Calculated properties

DFT-r2SCAN run on Mg1 N2 Zr1 (No. 156) finished: total spin moment = 0.00 μB/formula unit
DFT-r2SCAN run on YbCu2Ge2 (I4/mmm) finished: net moment per formula unit = 0.00 μB
DFT-r2SCAN run on Au1 Ni2 Pr2 (No. 65) (remark: 4f moments left out) finished: net magnetic moment = 0.00 μB/formula unit
DFT-r2SCAN run on CsSr2Nb3O10 (P4/mmm) finished: net magnetic moment = 0.00 μB per formula unit
DFT-PBEsol run on Co1 Mo1 (No. 187) finished: total magnetic moment = 0.45 μB/formula unit
DFT-r2SCAN run on Ba1 Cu7 Ga6 (No. 72) finished: magnetic moment per formula unit = 0.00 μB
DFT-r2SCAN run on Bi2 Li3 Nd1 (No. 164) (remark: other calculations of this phase find no net moment) finished: magnetic moment = 3.31 μB/formula unit
r²SCAN+rVV10 run on CsCd4As3 (P4/mmm) finished: magnetic moment = 0.00 μB/formula unit